DFT results

1. BaZnTe2O7 in Ama2: DFT-r2SCAN volume of the unit cell (44 atoms) 627.0 Å³, volume per atom 14.25 Å³
2. Pt5PdGe2Si in Amm2: MACE-MPA-0 (machine-learned potential) volume of the unit cell 276.6 Å³, number of atoms in the cell 18, volume per atom 15.37 Å³
3. CdMnO3 in R-3: r2SCAN+U volume of the unit cell (hexagonal axes) 338.4 Å³, number of atoms in the cell 30, volume per atom 11.28 Å³
4. SrCaTi2O6 in Cmcm: DFT-PBEsol volume of the unit cell 462.6 Å³, number of formula units Z 4